Calculated properties

W2Ru2Cu3Ni (Fmmm) by PET-OMat-S (machine-learned potential) => volume of the unit cell (Z = 4) 426.0 Å³
TiO2 (C2/m) by r2SCAN meta-GGA => volume of the unit cell (Z = 12) 425.9 Å³
LaMgCu4 (F-43m) by r2SCAN meta-GGA => volume of the unit cell 395.0 Å³, number of formula units Z 4
HfRu2Ga (P4/mmm) by HSE06 hybrid DFT => volume of the unit cell (Z = 1) 60.09 Å³
Zr2VNb2N5 (R3m) by DFT (PBEsol) => volume of the unit cell (hexagonal axes, Z = 3) 317.5 Å³
B4 MgO by rigid-ion Morse (force field) => volume of the unit cell 48.24 Å³, number of atoms in the cell 4
Si4C3Ge (P3m1) by rVV10 => volume of the unit cell 110.5 Å³, number of formula units Z 1, volume per atom 13.82 Å³
BaHCl2 (P2/m) by DFT (PBEsol) => volume of the unit cell 190.7 Å³, number of formula units Z 2
Sc3Ru3Ge2Si (P-62m) by r2SCAN meta-GGA => volume of the unit cell 141.8 Å³, number of atoms in the cell 9
SiI2 (P2_1/m) by r2SCAN+rVV10 => volume of the unit cell 234.1 Å³, number of atoms in the cell 6, volume per atom 39.02 Å³
CoAs2O6 (P-31m) by r2SCAN+U => volume of the unit cell 89.46 Å³, number of atoms in the cell 9
CoAl2 (I4/mmm) by DFT (PBE) => volume of the unit cell 182.3 Å³, number of formula units Z 4
PdSi3 (P21/m) by r2SCAN meta-GGA => volume of the unit cell (80 atoms) 1444 Å³
C16H12K2N4O22U (P-1) by r2SCAN+U => volume of the unit cell (Z = 1) 653.2 Å³
AgInSb (I4mm) by r2SCAN+SOC => volume of the unit cell 142.4 Å³, number of atoms in the cell 6, volume per atom 23.73 Å³
SrCa2Co2O6 (I4/mmm) by PBE+U => volume of the unit cell (22 atoms) 289.3 Å³
layered perovskite Ba2Gd2Co4O11 (Pmmm) by r2SCAN meta-GGA => volume of the unit cell (19 atoms) 227.4 Å³
Al2Ga2Sb3P (Cmm2) by PET-OMat-S (machine-learned potential) => volume of the unit cell (16 atoms) 441.7 Å³
TaCu5 (P4/mmm) by r2SCAN meta-GGA => volume of the unit cell 75.60 Å³, number of atoms in the cell 6
TlOCl (P4_2/nmc) by r2SCAN+rVV10 => volume of the unit cell 249.6 Å³, number of atoms in the cell 12
HgC4N2H4Br2 (C2/m) by r2SCAN+rVV10 => volume of the unit cell 366.1 Å³, number of formula units Z 2, volume per atom 14.08 Å³
Ba6Ge25 (P4_132) by r2SCAN meta-GGA => volume of the unit cell (Z = 4) 3142 Å³
Y2IrPd3Ge4 (P4mm) by r2SCAN meta-GGA => volume of the unit cell 182.0 Å³, number of atoms in the cell 10, volume per atom 18.20 Å³
Pb3SeTe2 (P-3m1) by BLYP => volume of the unit cell 218.6 Å³, number of atoms in the cell 6
Bi2O3 (I2_13) by r2SCAN meta-GGA => volume of the unit cell (80 atoms) 1449 Å³, volume per atom 18.11 Å³
AuSiAs (R-3) by HSE06+D3 => volume of the unit cell (hexagonal axes) 1139 Å³, number of formula units Z 18, volume per atom 21.09 Å³
K2NiF4-type Rb2MgF4 by PBE+D3(BJ) => volume of the unit cell 231.2 Å³, number of formula units Z 2, volume per atom 16.52 Å³
La3Cu (P4/mmm) by r2SCAN+SOC => volume of the unit cell 122.4 Å³, number of atoms in the cell 4
Zr3CN2 (P-3m1) by DFT (PBEsol) => volume of the unit cell (6 atoms) 72.86 Å³
V2O5 (R-3m) by DFT (PBEsol) (remark: doubtful: it relaxed to a cell whose proportions differ from the given one's by over 8%) => volume of the unit cell (hexagonal axes, 21 atoms) 322.1 Å³
La3HfO (Pm-3m) by r2SCAN+rVV10 => volume of the unit cell 129.0 Å³, number of formula units Z 1
YOsBeB (Pna2_1) by r2SCAN meta-GGA => volume of the unit cell 213.0 Å³, number of formula units Z 4